At the r²SCAN with HSE06 band edges level, S on P's site in Ag3P11 (space group Cm) (site 2a at 0.81 0 0.04) shows a unpaired electrons (charge +1) of 0.00, a unpaired electrons (charge 0) of 1 and a unpaired electrons (charge -1) of 0.00.

According to r²SCAN+rVV10, the C2 F6 Mg1 O6 Se2 (0001) surface (space group R-3) has a surface semilocal electron affinity of 2.45 eV and a surface semilocal ionisation energy of 7.55 eV.